r²SCAN predicts that BiMoSbO6 (Pca2_1) has a least principal strain coefficient in a field along the polar axis of -18.5 pC/N, a largest coupling of a shear thickness vibration of 53.3 %, a largest transverse coefficient e31,f of a clamped film of 2.32 C/m² and a largest harvesting figure e31,f²/ε of 14.5 GPa. GGA-PBEsol gives BaAlO(BO3) (P3) a least principal strain coefficient in a field along the polar axis of -6.3 pC/N, a largest coupling of a shear thickness vibration of 27.7 %, a largest transverse coefficient e31,f of a clamped film of 1.01 C/m² and a largest harvesting figure e31,f²/ε of 7.0 GPa.